[r2SCAN meta-GGA] KSr3(CO3)4 [R32]: field gradient Vzz (K) = -1.50 ×10²¹ V/m², field gradient's asymmetry (K) = 0.00, quadrupole coupling size (K) = 2.19 MHz, highest NQR line (K) = 1.10 MHz, field gradient Vzz (Sr) = -2.82 ×10²¹ V/m², field gradient's asymmetry (Sr) = 0.15
[perturbation theory (r2SCAN+U)] Tl2TiO3 [Pnma]: electronic permittivity, as AMSET was given it = 5.1
[r2SCAN meta-GGA] La3Pt3Ge [C2/m]: resistivity times mean free path along worst axis = 30.6 ×10⁻¹⁶ Ω m²
[r2SCAN meta-GGA] Mg7SiN6 [Ibam]: electronic permittivity by r2SCAN = 4.84